Calculated properties

When a Ca2YW2O12As(001) slab (I4_1/a, No. 88) (outermost layer 2 O, subsurface Ca, from the bulk band edges) is calculated with hybrid DFT (HSE06), the surface IP is 8.47 eV. We ran r²SCAN+rVV10 on the CdSe(110) [F-43m]/As2Se3(010) [P2_1/c] interface and found that its work of separation per unit area is 0.330 J/m², its minimum interfacial distance is 3.16 Å and its dipole-induced potential shift at the interface is 0.412 eV.